With r2SCAN, we obtain for rhombohedral SrPbLuSbO6 [R3] a unit cell volume (hexagonal axes) of 417.3 Å³, a number of formula units Z of 3 and a volume per atom of 13.91 Å³.
With PBEsol, we obtain for Ba4AsBr5 [Immm] a unit cell volume of 776.3 Å³ and a number of atoms in the cell of 20.
With PBEsol, we obtain for rhombohedral HTaO3 [R-3] a unit cell volume (hexagonal axes, 30 atoms) of 338.6 Å³ and a volume per atom of 11.29 Å³.
Calculations on monoclinic CsLiMoO4 [Cm] with PBE yield a unit cell volume (Z = 4) of 653.8 Å³.
Calculations on CeGaO3 [Pnma] with PBEsol yield a unit cell volume of 231.5 Å³ and a number of atoms in the cell of 20.
With SevenNet-l3i5 (machine-learned potential), we obtain for triclinic Nb3VAu2 [P1] (remark: doubtful: it relaxed to a cell whose proportions differ from the given one's by over 8%) a unit cell volume of 104.1 Å³ and a number of atoms in the cell of 6.
With r2SCAN+rVV10, we obtain for tetragonal CsZnAsS4 [I-4] a unit cell volume (14 atoms) of 389.8 Å³.
Calculations on hexagonal BiSF [P6_3mc] with LDA yield a unit cell volume (Z = 2) of 124.5 Å³.
Calculations on tetragonal W4Mo [I4/m] with r2SCAN yield a unit cell volume of 158.5 Å³ and a number of formula units Z of 2.
Calculations on tetragonal AgAu5In2 [I4/mmm] with PET-MAD-S 1.6 (machine-learned potential) yield a unit cell volume (Z = 2) of 297.0 Å³.
With vdW-DF3-opt2, we obtain for orthorhombic Mo2BC [Cmcm] a unit cell volume (16 atoms) of 165.1 Å³.
With r2SCAN, we obtain for trigonal Ni2Al2Si [P3m1] a unit cell volume of 64.50 Å³ and a number of atoms in the cell of 5.
Calculations on trigonal Hf3VC2N2 [P3m1] with PBEsol yield a unit cell volume (8 atoms) of 90.98 Å³.
Calculations on tetragonal ZrZn2Sn [P4/mmm] with r2SCAN yield a unit cell volume of 72.56 Å³, a number of formula units Z of 1 and a volume per atom of 18.14 Å³.
Calculations on ScBSF4 [F-43m] with PBEsol yield a unit cell volume of 316.8 Å³ and a number of atoms in the cell of 28.
With AM05, we obtain for Mg2SnO4 [Pbam] a unit cell volume of 160.6 Å³ and a number of formula units Z of 2.
With LDA, we obtain for wurtzite CdSe [P63mc] a unit cell volume of 108.3 Å³ and a number of atoms in the cell of 4.
With PBEsol, we obtain for tetragonal Y3Fe2B2N3 [I4/mmm] a unit cell volume of 236.1 Å³, a number of atoms in the cell of 20 and a volume per atom of 11.81 Å³.
With optPBE-vdW, we obtain for monoclinic Rb4H2O2BrCl [Pm] a unit cell volume of 257.6 Å³, a number of formula units Z of 1 and a volume per atom of 25.76 Å³.
Calculations on orthorhombic Mn4CoNi3 [Fmm2] with r2SCAN yield a unit cell volume of 383.1 Å³, a number of atoms in the cell of 32 and a volume per atom of 11.97 Å³.
With PBEsol, we obtain for tetragonal CaNiAsN [P4/nmm] a unit cell volume (8 atoms) of 116.2 Å³.
With AM05, we obtain for tetragonal Zr2MnZn [P4/mmm] a unit cell volume of 67.04 Å³ and a number of formula units Z of 1.
Calculations on tetragonal La2TiN2S2 [I4/mmm] with PET-OMAD-S (machine-learned potential) yield a unit cell volume (14 atoms) of 240.4 Å³.
Calculations on tetragonal V2Al5 [P4/mbm] with PET-OMat-S (machine-learned potential) yield a unit cell volume of 220.6 Å³, a number of atoms in the cell of 14 and a volume per atom of 15.76 Å³.